| crystal | symmetry | method | result |
|---|---|---|---|
| K2NpMoO6 (potassium neptunium molybdenum oxide) | I4/mmm | r2SCAN+U | quadrupole coupling size (Mo) 3.48 MHz; highest NQR line (Mo) 1.05 MHz |
| infinite-layer NdNiO2 | - | r2SCAN+U | quadrupole coupling size (O) 2.19 MHz; highest NQR line (O) 0.639 MHz |
| Sr2Cu4GaGe3 | P-4m2 | DFT-r2SCAN | quadrupole coupling size (Ga) 25.8 MHz; highest NQR line (Ga) 12.9 MHz |
| As2NiO6 | P-31m | r2SCAN+U | quadrupole coupling size (As) 16.3 MHz; highest NQR line (As) 8.15 MHz; field gradient Vzz (O) -13.7 ×10²¹ V/m²; field gradient's asymmetry (O) 0.42; quadrupole coupling size (O) 8.51 MHz; highest NQR line (O) 2.47 MHz |
| BiBr2Cl | C2/m | r2SCAN+rVV10 | quadrupole coupling size (Br) 182 MHz; highest NQR line (Br) 91.0 MHz; field gradient Vzz (Cl) -10.4 ×10²¹ V/m²; field gradient's asymmetry (Cl) 0.19; quadrupole coupling size (Cl) 20.6 MHz; highest NQR line (Cl) 10.3 MHz |
| Cs2Al2O(OH)6 | Aea2 | DFT-r2SCAN | quadrupole coupling size (Al) 4.33 MHz; highest NQR line (Al) 1.26 MHz |
| BaSrTaN3 (barium strontium tantalum nitride) | C2/c | DFT-r2SCAN | quadrupole coupling size (Sr) 55.3 MHz; highest NQR line (Sr) 8.87 MHz; field gradient Vzz (Ta) -12.8 ×10²¹ V/m²; field gradient's asymmetry (Ta) 0.74; quadrupole coupling size (Ta) 981 MHz; highest NQR line (Ta) 198 MHz |
| BaS2SeTi | C2221 | DFT-r2SCAN | quadrupole coupling size (Ti) 20.3 MHz; highest NQR line (Ti) 4.19 MHz; field gradient Vzz (Se) -9.45 ×10²¹ V/m²; field gradient's asymmetry (Se) 0.37; field gradient Vzz (S) 3.77 ×10²¹ V/m²; field gradient's asymmetry (S) 0.11 |
| Tl2PbZrTe4 | C2/c | r2SCAN+rVV10 | quadrupole coupling size (Zr) 3.58 MHz; highest NQR line (Zr) 0.950 MHz |
| Ba2BiAmO6 (barium bismuth americium oxide) | C2/m | DFT-r2SCAN | quadrupole coupling size (Bi) 30.1 MHz; highest NQR line (Bi) 5.01 MHz |
| Cl5FNbRb2 | I4mm | r2SCAN+rVV10 | quadrupole coupling size (Nb) 29.3 MHz; highest NQR line (Nb) 4.88 MHz; field gradient Vzz (F) 2.04 ×10²¹ V/m²; field gradient's asymmetry (F) 0.00 |
| Ti-Ni-Ru compound Ti2NiRu | P4/mmm | DFT-r2SCAN | quadrupole coupling size (Ni) 6.04 MHz; highest NQR line (Ni) 3.02 MHz; field gradient Vzz (Ru) 0.84 ×10²¹ V/m²; field gradient's asymmetry (Ru) 0.00; quadrupole coupling size (Ru) 9.29 MHz; highest NQR line (Ru) 2.79 MHz |
| La-Pd-Ag compound LaPdAg | Pnma | DFT-r2SCAN | quadrupole coupling size (Pd) 183 MHz; highest NQR line (Pd) 49.8 MHz; field gradient Vzz (Ag) -1.72 ×10²¹ V/m²; field gradient's asymmetry (Ag) 0.40 |
| Ca2La2NSb2 | I4/mmm | r2SCAN+rVV10 | quadrupole coupling size (La) 55.7 MHz; highest NQR line (La) 11.9 MHz; field gradient Vzz (Sb) -2.34 ×10²¹ V/m²; field gradient's asymmetry (Sb) 0.00; quadrupole coupling size (Sb) 30.7 MHz; highest NQR line (Sb) 9.20 MHz |
| gillespite-type BaCrO10Si4 | - | r2SCAN+U | quadrupole coupling size (Cr) 24.7 MHz; highest NQR line (Cr) 12.4 MHz; field gradient Vzz (Si) -3.06 ×10²¹ V/m²; field gradient's asymmetry (Si) 0.23 |
| Ba-Pd-In compound BaPdIn | C2/m | DFT-r2SCAN | quadrupole coupling size (Pd) 188 MHz; highest NQR line (Pd) 56.1 MHz; field gradient Vzz (In) 8.77 ×10²¹ V/m²; field gradient's asymmetry (In) 0.54; quadrupole coupling size (In) 164 MHz; highest NQR line (In) 26.6 MHz |